Calculated properties

| formula | symmetry | method | intraband plasma frequency [eV] | root-mean-square Fermi velocity [×10⁵ m/s] | interconnect figure of merit ρλ [×10⁻¹⁶ Ω m²] | smallest principal plasma frequency [eV] | maximum Drude plasma frequency [eV] | ρλ along the most favorable axis [×10⁻¹⁶ Ω m²] |
|---|---|---|---|---|---|---|---|---|
| Al4Si | #87 | r²SCAN | 11.37 | 14.0 | 5.53 | 11.33 | 11.38 | 5.49 |
| Ta8Mn | #139 | r²SCAN | 5.46 | 4.28 | 7.63 | 4.74 | 6.66 | 4.99 |
| Zr10RhSnSb4 | I422 | r²SCAN | 2.18 | 2.36 | 26.8 | 1.58 | 3.05 | 15.0 |
| La3Rh2Ge4 | #12 | r²SCAN | 2.89 | 3.50 | 22.4 | 2.03 | 3.60 | 15.6 |
| NdRh2Ge2 | #139 | r²SCAN | 4.04 | 4.39 | 15.9 | 3.38 | 5.11 | 11.1 |
| ordered Sr0.25Ca0.75Ag | #25 | r²SCAN | 4.23 | 5.55 | 17.6 | 3.66 | 4.96 | 13.1 |
| Ni2S | #36 | r²SCAN | 2.97 | 2.73 | 17.1 | 2.47 | 3.71 | 11.8 |
| Rh3Pt | C2/m | r²SCAN | 8.24 | 5.17 | 4.01 | 7.64 | 8.57 | 3.65 |
| LaMgGa3 | #119 | r²SCAN | 3.70 | 4.74 | 18.7 | 3.38 | 4.27 | 13.7 |
| VCo3Ni4 | #139 | r²SCAN | 3.95 | 3.06 | 10.8 | 2.96 | 4.36 | 8.98 |
| Pd13Cu3 | #38 | r²SCAN | 4.53 | 2.98 | 9.31 | 4.22 | 4.75 | 8.63 |
| SrAuZn2Ga | Imm2 | r²SCAN | 5.53 | 7.01 | 12.6 | 5.38 | 5.73 | 11.0 |